Simulation summary

Compound; Symmetry; Functional; Bare conduction-electron plasma energy Ep [eV]; Unscreened plasma energy (minimum over polarisation directions) [eV]; ħω of the lowest plasmon [eV]; Plasmonic quality factor −ε1/ε2 at 633 nm; Percentage of solar radiation absorbed by an opaque slab [%]; Visible transmittance T_vis at a film thickness of 10 nm [%]
Mg4Au5Sn intermetallic; P4/mmm; DFT (r2SCAN); 6.96; 6.47; 8.84; 1.7; 17; 20